Calculated properties

Crystal, Space group, Method, Result
NaCu₃O₂, "Ibam, No. 72", DFT-r2SCAN, mean Bader charge (Na) 0.85 e; mean Bader charge (Cu) 0.52 e; mean Bader charge (O) -1.20 e
ordered Sr₀.₅Ca₀.₅Mg₀.₅Zn₀.₅, "P4mm, No. 99", DFT-r2SCAN, mean Bader charge (Sr) 1.18 e; mean Bader charge (Ca) 1.24 e; mean Bader charge (Mg) -0.91 e; mean Bader charge (Zn) -1.51 e
Ac₂SeS₂, "P-3m1, No. 164", r2SCAN+rVV10, mean Bader charge (Ac) 2.06 e; mean Bader charge (Se) -1.40 e; mean Bader charge (S) -1.36 e
Cs5S2F, C2/c, r2SCAN+rVV10, mean Bader charge (Cs) 0.77 e; mean Bader charge (S) -1.48 e; mean Bader charge (F) -0.89 e